First-principles data

crystal, space group, case, theory, result
silver gallium selenide, P42/m, -, r2SCAN meta-GGA, median optical transition energy E_med 5.891 eV
(10-10) Hf5In surface, P-62m, 18.8 Å thick layer, r²SCAN+D3(BJ), work function 3.20 eV
Li4SnPbS4Se2, Cm, -, TM, electron band mass 0.73 m₀
Nb3O7F, Cm, -, r2SCAN meta-GGA, DOS effective mass md* of the conduction band 1.5 m₀; electron effective density of states (Nc) at room temperature 4.5e+19 per cm³; ΔE to next CB 0.11 eV; mh* 2.1 m₀; hole density-of-states effective mass 3.6 m₀; effective density of states in the valence band at room temperature 1.7e+20 per cm³